First-principles data

- Os(0001) on ZrO2-terminated cubic perovskite-structured BaZrO₃(001): r2SCAN+rVV10 interfacial spacing d 2.24 Å
- Pd(001) on delafossite-structured CuAlO₂(011̄2): r2SCAN+rVV10 interfacial spacing d 2.02 Å